First-principles data

Be2CdS2Se (Cmc21)
functional: DFT (PBEsol)
conventional cell volume (24 atoms): 428.1 Å³